First-principles data

CsTlRuBr$_{6}$ (P4$_{2}$/mmc, tetragonal) was studied in PBEsol (remark: another spin order may be lower), where its total moment μ$_{tot}$ equals 2.00 μB per formula unit.
Within vdW-DF2, TmNi2B2C (I4/mmm) (remark: 4f moments left out) is found to have a magnetic moment of 0.00 μB per formula unit.